Computed values

DFT (r2SCAN) gives Ga$_{3}$Zn$_{4}$Ag (C2/m) an unscreened Drude plasma frequency ħω_p of 8.59 eV, a smallest principal value of unscreened ħω_p of 7.50 eV, a lowest volume plasmon energy E$_{p}$ of 12.65 eV, a −ε$_{1}$/ε$_{2}$ at 633 nm of 1.2, a solar absorptance of an opaque sample of 17 % and a T$_{vis}$ of a 10 nm film of 12 %.

DFT (r2SCAN) predicts that ZnIr$_{2}$Ba (R3m) has an absorption cross section per unit volume of a small sphere in water from 400 to 700 nm of 16 μm²/μm³ and an absorption cross section per unit volume of a small sphere in water from 700 to 1350 nm of 5.8 μm²/μm³.